formula & symmetry & system & method & remark & result \\
\hline
Bi2NiGaO6 & R3 & at 300 K & r2SCAN+U & - & cubic anharmonic force as a percentage of the harmonic force at classical thermal displacements 17; percent of heat-carrying phonon scattering due to four-phonon processes 6; 100 × κC/(κP + κC) 10 \\
trigonal PbSr5Se6 & P-31m & - & PET-MAD-S 1.6 (machine-learned potential) & - & C44 29.03 GPa; Hill-averaged Poisson ratio 0.267; polycrystalline longitudinal sound velocity 3.935 km/s; shear sound speed (polycrystalline) 2.218 km/s; θD from elastic constants 233.9 K \\
amorphous Al0.49Si0.34La0.17OxNy (N/(N+O) = 0.08) & - & - & r2SCAN+rVV10 & a learned potential made the glass & ε∞ 2.99; static relative permittivity 10.1 \\
amorphous O0.6Y0.4 & - & Ag(i) center, mean value for the sites sampled & HSE & this method missed its lab check; a learned potential made the glass; only 2 of 5 sites gave a value & ε_vert(+1→0) − E_VBM 5.20 eV; vertical charge transition level below the CBM, charge +1 to 0 0.00 eV \\
Ba2InGaS5 & Cmc21 & - & r2SCAN+rVV10 & - & phonon cutoff frequency 393 cm-1; maximum longitudinal phonon frequency at the Gamma point 393 cm-1; mean vibrational frequency 174 cm-1; TD derived from the average phonon frequency 334 K; largest gap in the phonon spectrum 28 cm-1; energy of zero-point lattice vibrations 32.4 meV/atom \\
monoclinic K3H5P4O14 & C2/c & - & r²SCAN & - & shear modulus G 15.0 GPa; Young's modulus E 37.2 GPa; transverse contraction ratio 0.24; density ρ 2.39 g cm⁻³; bulk modulus B 23.6 GPa; universal anisotropy factor AU 1.4 \\
rhombohedral YOF & R-3m & interstitial Ta & r2SCAN with HSE06 band edges & further charges may be stable & charge-state transition level (5+/3+) referenced to the VBM 2.40 eV; charge-state transition level (5+/3+) under the CBM 4.24 eV; charge-state transition level (3+/2+) referenced to the VBM 3.56 eV; charge-state transition level (3+/2+) under the CBM 3.08 eV; charge-state transition level (2+/1+) referenced to the VBM 3.90 eV; charge-state transition level (2+/1+) under the CBM 2.74 eV \\
monoclinic V3Ti2C5 & C2/m & - & isotropic Eliashberg theory in r2SCAN & - & superconducting transition temperature from isotropic Eliashberg theory 11.6 K \\